We ran r²SCAN+rVV10 on Mg$_3$Sb$_2$(0001) with a MnIr(110) overlayer (remark: this method failed a lab check: work of separation) and found that its work of separation is 2.46 J/m².

We ran r²SCAN+rVV10 on P-3m1 Mg3Sb2(10-11) on I4/mcm TlInSe2(100) and found that its work of separation is 0.409 J/m², its shortest distance across is 2.65 Å and its interface dipole is -0.733 eV.

When Cu$_2$GeTe$_3$(010) with an In(101) overlayer is calculated with r²SCAN+rVV10, the work of separation is 0.595 J/m², the shortest distance across is 2.67 Å and the contact potential is -0.712 eV.

When F-43m ScNiSb(110) on Fddd SrN6(011) is calculated with r²SCAN+rVV10, the work of separation is 1.03 J/m², the shortest distance across is 2.02 Å and the interface dipole is 0.59 eV.

We ran r²SCAN+rVV10 on InGaP$_2$(100) [zincblende (110)] with an InGaAs$_2$(112) [zincblende (110)] overlayer, coincidence cell 3 and found that its work of separation is 1.71 J/m², its shortest distance across is 2.37 Å and its interface dipole is -0.28 eV.

When P213 CoSi(110) on I4/m Nb5Se4(100) is calculated with r²SCAN+rVV10, the work of separation is 0.868 J/m², the shortest distance across is 2.27 Å and the contact potential is 0.958 eV.

We ran r²SCAN+rVV10 on ZnRh$_2$O$_4$(100) with a SrAgP(10-10) overlayer and found that its work of separation is 2.15 J/m² and its shortest distance across is 2.24 Å.

When AlN(11-20) with an AlP(110) overlayer is calculated with r²SCAN+rVV10, the work of separation is 1.46 J/m², the shortest distance across is 1.85 Å and the interface dipole is 0.767 eV.

When P63/mmc Ti3Al(0001) on R-3m Sb(0001) is calculated with r²SCAN+rVV10, the work of separation is 1.85 J/m², the shortest distance across is 2.67 Å and the contact potential is 0.10 eV.

We ran r²SCAN+rVV10 on PdTe(10-10) with an Ag(110) overlayer and found that its work of separation is 1.60 J/m², its shortest distance across is 2.85 Å and its contact potential is -0.718 eV.

When Cd(10-10) with a TaC(100) overlayer is calculated with r²SCAN+rVV10, the work of separation is 1.19 J/m², the shortest distance across is 2.45 Å and the contact potential is -0.39 eV.

When I4/mmm Tb2O2Te(101) on Fm-3m CaF2(111) is calculated with r²SCAN+rVV10, the work of separation is 0.639 J/m², the shortest distance across is 2.31 Å and the interface dipole is -0.216 eV.

We ran r²SCAN+rVV10 on a bilayer of TiTeS (remark: this method failed a lab check: work of separation) and found that its work of separation is 0.314 J/m².

We ran r²SCAN+rVV10 on SrTiO$_3$(110) with a RhTe(10-10) overlayer (remark: this method failed a lab check: work of separation) and found that its work of separation is 0.50 J/m².

We ran r²SCAN+rVV10 on c-BN(110) with a Ti$_2$C(110) overlayer (remark: this method failed a lab check: work of separation) and found that its work of separation is 2.00 J/m².

We ran r²SCAN+rVV10 on Hf(10-11) with a Lu(0001) overlayer and found that its work of separation is 3.21 J/m², its shortest distance across is 3.01 Å and its contact potential is -0.36 eV.